Calculated properties

crystal; symmetry; system; functional; remark; result
Cr(110) on a PbF2(111) substrate; -; -; r2SCAN+rVV10 with HSE06 band edges; -; n-type barrier height 2.29 eV
Hf3Pt12Ga; P4/mmm; -; r2SCAN; -; "first-neighbor distance r(Hf–Pt) 2.79 Å; first-neighbor distance r(Pt–Ga) 2.79 Å; dNN(Pt–Pt) 2.79 Å"
Sr-Ag-Cd compound SrAg3Cd2; P6/mmm; -; r2SCAN; -; ρλ along the worst axis 17.6 ×10⁻¹⁶ Ω m²
CsSbF6; R-3; p-type conduction; HSE06+SOC; The holes are so heavy that they may hop rather than move in bands, which the calculation assumes; "S (300 K, doping 1e+18 cm⁻³) 852 μV K⁻¹; S (300 K, doping 1e+19 cm⁻³) 654 μV K⁻¹; S (300 K, doping 1e+20 cm⁻³) 456 μV K⁻¹; S (300 K, doping 1e+21 cm⁻³) 256 μV K⁻¹"
barium calcium gallium silicide BaCaGa2Si2; P6_3/mmc; neutral Ga-site vacancy, 36-atom cell; r2SCAN; -; mean density of states in a window of roughly ±0.4 eV centred on EF 0.356 states/eV per atom
strontium lanthanum yttrium selenide SrLa2YSe4; P2/m; -; r2SCAN+rVV10; -; "Sr 4d PDOS at EF (states/eV/Sr atom) 0.28; La 5d PDOS at EF (states/eV/La atom) 0.96; La 4f PDOS at EF (states/eV/La atom) 0.21; Y 4d PDOS at EF (states/eV/Y atom) 0.72; Se 4p PDOS at EF (states/eV/Se atom) 0.066"
magnesium niobium vanadium oxide MgNb2V2O8; C2; -; r2SCAN+U; -; separation of the two highest valence bands in the VBM spin channel 0.00 eV
Mg-Cu-Al compound Mg2CuAl3; P6_3/mmc; -; r2SCAN; -; "CIE 1976 lightness 90; a* 0.00; CIELAB b* (+ yellow, − blue) -1; C*ab 1"
Cd8S6TeSe; Pm; -; PET-MAD-S 1.6 (machine-learned potential); -; "Hill shear modulus 15.41 GPa; Hill Young's modulus EH 42.27 GPa; max. Γ phonon freq. (computed cell) 293.4 cm^-1; ΔE_mix vs. R3m Cd4S3Te and R3m Cd4S3Se 0.898 meV/atom; polycrystalline Poisson's ratio ν (Hill average) 0.371; longitudinal acoustic velocity (polycrystalline average) 3.876 km s⁻¹"
CoRh2Pd; R3m; -; r2SCAN; -; "unsigned quadrupole coupling constant (QCC) of Pd 13.7 MHz; highest ν_NQR(Pd) 4.11 MHz"
ScErO2Te; P2_1/m; -; r2SCAN; 4f levels left out; "energy above the convex hull 0.0 meV/atom; crystallographic density Dx 6.73 g cm⁻³; ΔHf (incl. SOC) -3.181 eV per atom"
In3Se4; C2/m; -; r2SCAN+rVV10; -; "imaginary part of the interband dielectric function at 0.5 eV 8.6; imaginary part of the interband dielectric function at 0.75 eV 4.7; imaginary part of the interband dielectric function at 1 eV 2.6; imaginary part of the interband dielectric function at 1.25 eV 2.6; imaginary part of the interband dielectric function at 1.5 eV 4.3; imaginary part of the interband dielectric function at 2 eV 4.8"
indium antimonide In5Sb; P-62m; -; r2SCAN; -; E_form 0.06 eV per atom
amorphous Si19.3Ge8.3Al6.9O65.5; -; -; r2SCAN+rVV10; a learned potential made the glass; "harmonic heat capacity at 100 K 0.252 J/(g K); harmonic heat capacity at 150 K 0.386 J/(g K); harmonic heat capacity at 200 K 0.496 J/(g K); harmonic heat capacity at 250 K 0.587 J/(g K); harmonic heat capacity at room temperature 0.662 J/(g K); harmonic heat capacity at 400 K 0.774 J/(g K)"
Ti-Cu-Al compound Ti2CuAl; Amm2; -; PBEsol; -; volume 15.2 Å³ per atom
chromium manganese arsenide Cr3MnAs4; P2/m; -; r2SCAN; -; Fermi-level density of states 0.25 per eV per atom